{"compound": "VCr3B2", "space_group": "Fmm2", "system": "-0.8% uniaxial strain along [001]", "method": "DFT-r2SCAN", "longest B–X distance (X = first-shell neighbor) [angstrom]": 2.215, "avg. transverse strain ε_T [%]": 0.206}